First-principles data

We ran HSE06 hybrid DFT on CaTiF6 in Fm-3m and found that its unit-cell volume (32 atoms) is 564.6 Å³ and its volume per atom is 17.64 Å³.
We ran DFT (PBE) on luzonite-type InGa3P4 in P-43m and found that its unit-cell volume is 179.9 Å³, its number of atoms in the cell is 8 and its volume per atom is 22.48 Å³.
We ran PET-OMat-S (machine-learned potential) on Ti3SeS in Cmcm and found that its unit-cell volume (Z = 4) is 372.5 Å³.
We ran HSE06+D3 on Ga2SnTe in I-42d and found that its unit-cell volume (Z = 4) is 459.0 Å³.
When V2CrPd in Ama2 is calculated with SOGGA (remark: doubtful), the unit-cell volume is 207.7 Å³ and the number of formula units Z is 4.
When Li3Ni7TiO11 in Cm is calculated with r2SCAN meta-GGA, the unit-cell volume is 388.5 Å³, the number of formula units Z is 2 and the volume per atom is 8.830 Å³.
We ran optB88-vdW on NiIn2SnO6 in P-6m2 and found that its unit-cell volume is 130.2 Å³ and its number of atoms in the cell is 10.
When CuIn4AlSe8 in P-42m is calculated with HISS+SOC, the unit-cell volume (Z = 1) is 380.5 Å³ and the volume per atom is 27.18 Å³.
We ran SevenNet-l3i5+D3(BJ) (machine-learned potential) on PbSrHf2O6 in P4/mmm and found that its unit-cell volume (Z = 1) is 140.5 Å³.
When rhombohedral KNbO3 in R3m is calculated with PET-OMAD-S (machine-learned potential), the unit-cell volume (hexagonal axes) is 193.0 Å³ and the number of formula units Z is 3.
When Ca2NbTiO6 in P4/mmm is calculated with DFT (PBEsol), the unit-cell volume (Z = 1) is 120.1 Å³.
We ran SevenNet-0 (machine-learned potential) on Zn4Sn4AsP5Sb2 in P1 and found that its unit-cell volume (16 atoms) is 408.8 Å³.
When NiZnAs in P4/nmm is calculated with HSE06 hybrid DFT, the unit-cell volume (Z = 2) is 86.08 Å³.
When NaPbLaBr6 in P3 is calculated with MACE-MPA-0 (machine-learned potential), the unit-cell volume (Z = 1) is 267.1 Å³.
When ScBiAl2O6 in P4/mmm is calculated with DFT-LDA, the unit-cell volume (Z = 1) is 97.66 Å³.
We ran HSE06 hybrid DFT on AlTi2O5 in Cmcm and found that its unit-cell volume (32 atoms) is 348.2 Å³.